Simulation summary

Nb₂Sn₃S₆Se₄ (Cm, no. 8), two-dimensional structure, 2-layer slab | r2SCAN+D3(BJ) | cleavage energy: 0.3 J/m²
CuTeSeCl (P2₁/c, no. 14), two-dimensional structure, 1L nanosheet | r2SCAN+D4 | cleavage energy: 0.3 J/m²
Pb₂CdI₆ (P3̄1m, no. 162), two-dimensional structure, 1L nanosheet | PET-OMAD-S+D3(BJ) (machine-learned potential) | cleavage energy: 0.3 J/m²
YInSe₃ (P3m1, no. 156), two-dimensional structure, 2-layer slab | rVV10 | cleavage energy: 0.5 J/m²
MgNi₃F₈ (R3̄m, no. 166), two-dimensional structure, 1L nanosheet | rev-vdW-DF2 | cleavage energy: 0.2 J/m²
SbSe2 (P-3m1), sheet, 3 layers | rVV10 | cleavage energy: 0.5 J/m²
MoTe₂ (P6̄m2, no. 187), two-dimensional structure, 1L nanosheet | rVV10 | cleavage energy: 0.3 J/m²
CaSb₂F₁₂ (P1̄, no. 2), two-dimensional structure, 1L nanosheet | rVV10 | cleavage energy: 0.2 J/m²